First-principles data

| Formula | Space group | System | Method | Result |
|---|---|---|---|---|
| Al2HgTe3Se | P1 | - | r2SCAN+rVV10 | convex hull distance ΔE_hull 19 meV per atom; cohesive energy (E_coh) 3.17 eV/atom; theoretical density 5.56 g cm⁻³; formation energy with SOC -0.535 eV/atom |
| TmOI | P4/nmm | - | r2SCAN+rVV10 | bulk/shear modulus ratio 1.47; compressional wave velocity 3.17 km s⁻¹; shear wave velocity 1.89 km s⁻¹; average elastic wave velocity v_m 2.09 km s⁻¹; Debye temperature θ_D 220 K; glass limit of κ_lat 0.48 W/m·K |
| WMnSrBaO6 | F-43m | - | r2SCAN+U | electron effective mass for density of states calculations 4.4 m₀; CB effective density of states at 300 K 2.3e+20 cm⁻³; CB1–CB2 separation within the CBM spin channel 0.24 eV; m_h* 10 m₀; effective hole mass for density of states calculations 16 m₀; effective density of states at the valence band edge at 300 K 1.7e+21 cm⁻³ |
| francium silver bismuth bromide (Fr2AgBiBr6) | Fm-3m | - | DFT (PBEsol) | ε_∞ (isotropic average) 5.566; long-wavelength refractive index n_∞ averaged over polarisation directions 2.359; Δn (n_e − n_o) 0.000 |
| ZrCoSbO6 | P4_2nm | at 300 K | r2SCAN+U | ω at 50% κ_ph accumulation 77 cm^-1; ω at 90% κ_ph accumulation 222 cm^-1 |
| Ca2MgNi16 | R3m | - | r2SCAN meta-GGA | bulk modulus B 146 GPa |
| MgRh2Al2 | P4/mbm | - | r2SCAN meta-GGA | formation energy from the elements -0.86 eV/atom |
| Cs2PtPa3O12 | R-3m | - | HSE06 hybrid DFT | calculated lowest direct bandgap 0.87 eV |
| Fe3Co3Si2 | Pmmm | - | r2SCAN meta-GGA | 11 component of the elastic stiffness tensor in Voigt notation 411 GPa; 12 component of the elastic stiffness tensor in Voigt notation 100 GPa; 13 component of the elastic stiffness tensor in Voigt notation 180 GPa; 22 component of the elastic stiffness tensor in Voigt notation 421 GPa; 23 component of the elastic stiffness tensor in Voigt notation 170 GPa; 33 component of the elastic stiffness tensor in Voigt notation 302 GPa |
| KRbMg3GeP4 | P2 | - | RS-DDH | calculated band gap 1.88 eV |
| Hf-Ir-Au compound Hf4IrAu | P4/mmm | - | r2SCAN meta-GGA | lowest zone-centre optic mode frequency (negative when imaginary) 63.55 cm^-1 |
| rutile RuO2 | - | - | PBEsol+DMFT | largest lasting magnetic moment of any d shell in the paramagnetic regime 0.680 μB; largest instantaneous d-electron local moment 1.671 μB |
| delta-Sb2Te | - | Se incorporated on the Te sublattice (SeTe) (3-fold site), 16.7% Se | r2SCAN+D3(BJ) | a-axis length 4.285 Å; c-axis length 17.66 Å; average distance from the dopant site to its 3 nearest neighbors 2.847 Å; change in cell volume per atom -1.634 % |
| tantalum aluminum boride (Ta2AlB) | P6_3/mmc | - | r2SCAN meta-GGA | 400–700 nm absorption cross section per volume of a sphere in water in the small-particle limit 13 μm²/μm³; 700–1350 nm absorption cross section per volume of a sphere in water in the small-particle limit 5.7 μm²/μm³ |
| BaPF6Cl | R3m | - | r2SCAN shifted to the HSE06 gap | long-wavelength refractive index 1.47; high-frequency dielectric constant 2.16; n(589 nm) 1.48; birefringence Δn at long wavelengths 0.042; birefringence at 589 nm 0.045; V-number 68 |
| AgCdGaTe2Se | Cc | -1.5% biaxial strain in the (100) plane | HSE06 hybrid DFT | mean atomic volume 29.8 Å^3/atom |